Simulation summary

Task: estimate the r2SCAN result for Mn on Si's site in amorphous HfSiO4 (mean over sites, Fermi level at the valence band's top, against δ-Mn and Si) (remark: the same calculation in HSE06 failed its lab check; a learned potential made the glass).
Answer: formation energy (charge +1) 3.61 eV, formation energy (charge 0) 4.45 eV, formation energy (charge -1) 6.23 eV and formation energy (charge -2) 9.22 eV